Computed values

## alpha-tetrafluoromethane
G0W0 from r²SCAN, before the exciton results
computed G0W0 band gap without excitonic effects: 15.44 eV

## monoclinic Tl₂Ta₄O₁₁ [#15]
G0W0 from r²SCAN, before the exciton results
computed G0W0 band gap without excitonic effects: 3.79 eV

## orthorhombic aluminium niobate [#60]
G0W0 from r²SCAN, before the exciton results
computed G0W0 band gap without excitonic effects: 4.52 eV